First-principles data

Formula, Symmetry, System, Method, Remark, Result
RbCaYBr₆, P3̄1c, -, r²SCAN+rVV10, -, mean Bader basin volume (Rb) 29.6 Å³; mean Bader basin volume (Ca) 13.7 Å³; mean Bader basin volume (Y) 14.8 Å³; mean Bader basin volume (Br) 44.2 Å³
TaNiB2, Pnma, holes, HSE06+SOC, -, Seebeck coefficient at 600 K (doping 1e+18 per cm³) 8 μV/K; Seebeck coefficient at 600 K (doping 1e+19 per cm³) 8 μV/K; Seebeck coefficient at 600 K (doping 1e+20 per cm³) 8 μV/K; Seebeck coefficient at 600 K (doping 1e+21 per cm³) 11 μV/K
Ba₂Ge, Fm3̄m, -, r2SCAN, -, formation energy -0.60 eV per atom
Tl₄SnS₃, P4/ncc, -, r²SCAN+rVV10, -, calculated band gap 0.59 eV
CaC6, R-3m, -, r²SCAN+SOC, "The undoped crystal's own electrons and holes change the coefficient by 10 μV/K or more up to 10²¹ per cm³ at 300 K, up to 10²¹ at 600 K and up to 10²¹ at 900 K, and the second set's often at heavier doping and lower temperature too. Those values, of which some even have their sign reversed, hang on the overlap, and on giving electrons and holes the same relaxation time. r2SCAN can close a real gap. HSE06 gives these bands no gap", "undoped conductivity over relaxation time (a, 300 K) 990 ×10¹⁸ per Ω m s; undoped conductivity over relaxation time (a, 600 K) 990 ×10¹⁸ per Ω m s; undoped conductivity over relaxation time (a, 900 K) 980 ×10¹⁸ per Ω m s; undoped conductivity over relaxation time (c, 300 K) 240 ×10¹⁸ per Ω m s; undoped conductivity over relaxation time (c, 600 K) 240 ×10¹⁸ per Ω m s; undoped conductivity over relaxation time (c, 900 K) 240 ×10¹⁸ per Ω m s"
Sb₂S₂.₆₈₈Se₀.₃₁₂, Pnma, chemically disordered alloy, r²SCAN+rVV10, -, volume 25.0 Å³ per atom
MgScInCl₆, P3̄1c, -, r²SCAN+rVV10, -, mean Bader charge (Mg) 1.74 e; mean Bader charge (Sc) 2.02 e; mean Bader charge (In) 0.86 e; mean Bader charge (Cl) -0.77 e
SrCu₁₂, I4/mmm, -, r2SCAN, -, "electrons per atom (filled shells, Cu 3d) 9.8; band centre from the Fermi level (filled shells, Cu 3d) -2.98 eV"
Fr₂GaCl₅, I4mm, -, r²SCAN+rVV10, -, hole mass (in the ab plane) 3.9 m_e
KAs2F7, P21/c, -, r²SCAN+rVV10, -, electron mass within layers 2.2 m_e; electron density of states mass 5.7 m_e; effective density of conduction states at 300 K 3.4e+20 per cm³; distance to the next conduction band 0.00 eV; hole mass 6.2 m_e; hole mass within layers 4.3 m_e
La2TiPd3Sn4, P-4m2, -, r2SCAN, -, calculated band gap with spin-orbit coupling 0.00 eV
Cs₃MgH₅, I4/mcm, -, r2SCAN, -, "electrons per atom (filled shells, Cs 5p) 6.0; band centre from the valence band top (filled shells, Cs 5p) -8.63 eV; electrons per atom (filled shells, H 1s) 1.6; band centre from the valence band top (filled shells, H 1s) -1.73 eV"
orthorhombic PdSn, -, "(110) facet, t_film = 6.6 Å", HSE06, -, work function 4.40 eV
Na₂PtH₆, Fm3̄m, -, HSE06, -, calculated least direct gap 5.45 eV; calculated band gap with spin-orbit coupling 4.46 eV; calculated least direct gap with spin-orbit coupling 5.28 eV
Sr₃As₄, Fdd2, (100) facet, r2SCAN, perhaps lowered by a distortion, surface energy 0.56 J/m²
CrHfN2, I41/amd, -, r2SCAN, -, states at the Fermi level per eV per atom of its element (Cr 3d) 0.69; states at the Fermi level per eV per atom of its element (Hf 5d) 0.27; states at the Fermi level per eV per atom of its element (N 2p) 0.079
CsMnS₂, C2/m, -, r2SCAN, -, Neel temperature 133 K; mean field temperature 1180 K; Curie Weiss temperature -1370 K
BaZrPd₂Sb₂, P3̄m1, -3% (0001) biaxial strain, PBEsol, -, "density of states within about 0.2 eV of the Fermi level 0.516 states/eV per atom; energy relative to the unstrained cell 26.82 meV/atom; mean in-plane stress, positive in tension -6.036 GPa"
La₃Ga₂, P4/mbm, -, r2SCAN, -, colour CIELAB (L*) 79; colour CIELAB (a*) 0.00; colour CIELAB (b*) 1; colour CIELAB (C*) 1
Cd₂Ti₂SnO₈, C2/m, -, PBEsol, without LO-TO splitting, highest zone-center phonon frequency 668 cm⁻¹
C₂₄H₂₈Cl₄N₄O₄Pt, P1̄, -, r²SCAN+rVV10, -, energy above hull 295 meV/atom; cohesive energy 4.68 eV/atom; density 1.85 g/cm³; formation energy with spin-orbit coupling -0.183 eV/atom
CdBr, C2/m, -, r²SCAN+rVV10, -, energy above hull 63 meV/atom; cohesive energy 2.13 eV/atom; density 5.47 g/cm³
KNaMnSe₃, P1̄, -, r²SCAN+rVV10, -, quadrupole coupling size (Na) 1.57 MHz; highest NQR line (Na) 0.870 MHz; field gradient Vzz (Mn) 1.77 ×10²¹ V/m²; field gradient's asymmetry (Mn) 0.53; quadrupole coupling size (Mn) 14.1 MHz; highest NQR line (Mn) 4.04 MHz
Sr₃YAg₄, P4/mmm, -, r2SCAN, -, field gradient Vzz (Y) 4.34 ×10²¹ V/m²; field gradient's asymmetry (Y) 0.00
rock-salt InAs, Fm-3m, -, r2SCAN, -, "spread of the superconducting gap over the Fermi surface in r2SCAN, with any correction for spin-orbit coupling 55 %; London penetration depth without defects in r2SCAN, with any correction for spin-orbit coupling 42 nm; coherence length without defects in r2SCAN, with any correction for spin-orbit coupling 60 nm; product of λ and the phonons' mean square energy in r2SCAN, with any correction for spin-orbit coupling 147 meV²; logarithmic mean energy of the phonons that couple in r2SCAN, with any correction for spin-orbit coupling 9.7 meV; depairing current density without defects 94 MA/cm²"
Rb₅RhSO₂, P4/mmm, -, SevenNet-l3i5+D3(BJ) (machine-learned potential), -, lowest optical phonon at the zone centre (negative if imaginary) -25.90 cm⁻¹
MgHf₆In, P4/mmm, -, r2SCAN, -, "electrons per atom (filled shells, Hf 5d) 3.1; band centre from the Fermi level (filled shells, Hf 5d) -1.48 eV; electrons per atom (filled shells, In 5s) 1.1; band centre from the Fermi level (filled shells, In 5s) -6.50 eV; electrons per atom (filled shells, In 5p) 2.5; band centre from the Fermi level (filled shells, In 5p) -2.67 eV"
SrZnAl₃, I4mm, -, r2SCAN, -, states at the Fermi level 0.24 per eV per atom
NbTe4, P4/mcc, -, r²SCAN+rVV10, -, unscreened plasma energy of free electrons 2.36 eV; least unscreened plasma energy over polarisations 1.93 eV; lowest plasmon 0.84 eV; width of clear window above plasmon 0.16 eV; sunlight absorbed by an opaque piece 56 %; daylight through a 10 nm film 26 %
RbY₅Te₁₄, P2₁/m, -, r²SCAN+rVV10, -, bulk modulus 27 GPa
Cd₂Zn₂Se₃Te, Pm, -, PET-OMAD-S (machine-learned potential), -, lowest optical phonon at the zone centre (negative if imaginary) 32.26 cm⁻¹
LaNi₂Ir, R3m, -, r2SCAN, -, "electrons per atom (filled shells, La 5d) 2.1; band centre from the Fermi level (filled shells, La 5d) -2.90 eV; electrons per atom (filled shells, La 4f) 0.2; band centre from the Fermi level (filled shells, La 4f) -2.09 eV; electrons per atom (filled shells, Ni 3d) 8.8; band centre from the Fermi level (filled shells, Ni 3d) -1.88 eV"